[r2SCAN] Ba2RhF8 (space group C2/m): volume of the unit cell = 394.0 Å³, number of formula units Z = 2, volume per atom = 17.91 Å³
[PET-OMAD-S (machine-learned potential)] Ti2GaSi (space group P63/mmc): volume of the unit cell (Z = 2) = 131.8 Å³, volume per atom = 16.47 Å³
[r2SCAN] Ca2ZrTe4 (space group Cmmm): volume of the unit cell = 488.3 Å³, number of formula units Z = 2, volume per atom = 34.88 Å³
[PET-OMAD-S (machine-learned potential)] Hf3Zr2C2N3 (space group R3m): volume of the unit cell (hexagonal axes, Z = 3) = 357.1 Å³